First-principles data

With PET-MAD-S 1.6 (machine-learned potential), we obtain for InAl3AsP3 (Amm2) an E_form of -0.59 eV atom⁻¹.
Calculations on GaZr4Se8 (gallium zirconium selenide) (R-3m, no. 166) with r2SCAN+rVV10 yield an E_form of -1.41 eV atom⁻¹.
With DFT (r2SCAN), we obtain for intermetallic Mg6ZnAl (Pm-3, no. 200) an E_form of 0.02 eV atom⁻¹.
Calculations on Ti3Fe20B6 (Fm-3m) with DFT (r2SCAN) yield an E_form of -0.23 eV atom⁻¹.
Calculations on ScRhP (scandium rhodium phosphide) (P4/nmm, no. 129) with DFT (r2SCAN) yield an E_form of -1.24 eV atom⁻¹.
Calculations on TiTa7Fe4Ir6Sn8 (P-421m) with DFT (r2SCAN) yield an E_form of -0.43 eV atom⁻¹.
Calculations on intermetallic Sc3TiPd12 (P-3m1, no. 164) with DFT (r2SCAN) yield an E_form of -0.82 eV atom⁻¹.
Calculations on C14H22Cl4N4 (P-1, no. 2) with r2SCAN+rVV10 yield an E_form of -0.24 eV atom⁻¹.
With DFT (r2SCAN), we obtain for intermetallic NbV3Pd8 (Pmmm, no. 47) an E_form of -0.34 eV atom⁻¹.
With DFT (LDA), we obtain for intermetallic Hf3TiAu6 (Amm2, no. 38) (remark: doubtful: it includes the strain energy of another functional's geometry) an E_form of -0.54 eV atom⁻¹.
With DFT (r2SCAN), we obtain for GaGeO3 (P-31m, no. 162) an E_form of -1.82 eV atom⁻¹.
Calculations on intermetallic Mn3Sn (P63/mmc, no. 194) with vdW-DF3-opt2 yield an E_form of 0.10 eV atom⁻¹.
Calculations on ScSbIn2O6 (R3, no. 146) (2/2 superlattice) with DFT (r2SCAN) yield an E_form of -2.14 eV atom⁻¹.
With DFT (r2SCAN), we obtain for Ru3PtGa4 (Pmmm) an E_form of -0.45 eV atom⁻¹.
Calculations on intermetallic TiTaAu (P4/nmm, no. 129) with DFT (r2SCAN) yield an E_form of -0.30 eV atom⁻¹.
Calculations on B11 TiAu with PET-OMATPES (a learned potential that was trained on r2SCAN), at its own relaxed structure and not DFT's yield an E_form of -0.49 eV atom⁻¹.
Calculations on half-Heusler ZrCoSn with DFT (r2SCAN) yield an E_form of -0.42 eV atom⁻¹.
Calculations on Zn3N2 (Ia-3) (no spin) with r2SCAN+rVV10 yield an E_form of -0.07 eV atom⁻¹. Measurements on Zn3N2 (cubic, Ia-3) find a formation enthalpy of -22.6 kJ/mol (298 K).
Calculations on MgAg2ZrSe4 (magnesium silver zirconium selenide) (I-4, no. 82) with AM05 yield an E_form of -0.71 eV atom⁻¹.
Calculations on Sn6C5Si5 (P3m1, no. 156) with DFT (PBEsol) yield an E_form of 0.66 eV atom⁻¹.
Calculations on Cs2HgPtCl6 (cesium mercury platinum chloride) (I4/mmm, no. 139) with r2SCAN+rVV10 yield an E_form of -1.44 eV atom⁻¹.
Calculations on ZnVN2 (Pna21) with DFT (r2SCAN) yield an E_form of -0.68 eV atom⁻¹.
Calculations on MgMn4Ge3 (magnesium manganese germanide) (Cmmm, no. 65) with DFT (r2SCAN) yield an E_form of -0.12 eV atom⁻¹.
Calculations on ZnScInTe3 (zinc scandium indium telluride) (P21/m, no. 11) with r2SCAN+rVV10 yield an E_form of -0.79 eV atom⁻¹.